DFT results

According to CAM-B3LYP, TaHfScO6 in P42nm (uniaxial strain ∥ [100]: +4.5%, transverse dimensions constant) has a calculated energy band gap of 8.09 eV.